Crystal & Symmetry & Functional & Result \\
\hline
BaP2V2O8 & P-3, No. 147 & PBE+U & volume of the unit cell 212.4 Å³; number of atoms in the cell 13 \\
Cd3Be2Se4Te & Imm2, No. 44 & PBE0-1/3 & volume of the unit cell (Z = 2) 485.6 Å³ \\
GeNbS3 & Pnma & r2SCAN+rVV10 & volume of the unit cell 444.0 Å³; number of atoms in the cell 20; volume per atom 22.20 Å³ \\
niobium tetratelluride (NbTe4) & P4/mcc, No. 124 & MACE-MPA-0 (machine-learned potential) & volume of the unit cell 294.6 Å³; number of atoms in the cell 10; volume per atom 29.46 Å³ \\
MnRu4Pb3 & I4/mmm & HSE & volume of the unit cell 268.4 Å³; number of formula units Z 2 \\
KNbSe2 & P63/mmc & DFT-LDA & volume of the unit cell 171.8 Å³; number of formula units Z 2 \\
MnNiGa4 & P4/mmm, No. 123 & BEEF-vdW & volume of the unit cell 91.75 Å³; number of formula units Z 1 \\
C22H18B2 & P21/c & HSE06+D3 & volume of the unit cell (Z = 2) 782.2 Å³ \\
Mg2RhIrIn2 & P42/nnm, No. 134 & DFT-LDA & volume of the unit cell 234.1 Å³; number of atoms in the cell 12 \\
Sr2NbSnO6 & P4/mmm, No. 123 & PET-OMat-S (machine-learned potential) & volume of the unit cell (10 atoms) 139.5 Å³ \\
Zr2NiGeSi & C2/m, No. 12 & r²SCAN & volume of the unit cell (20 atoms) 327.8 Å³ \\
Tm3RuZn2 & P-3m1, No. 164 & r²SCAN & volume of the unit cell (Z = 1) 120.6 Å³ \\